[r2SCAN] Cr2 F2 O5 Sr3 in I4/mmm: net magnetic moment per f.u. = 0.00 μB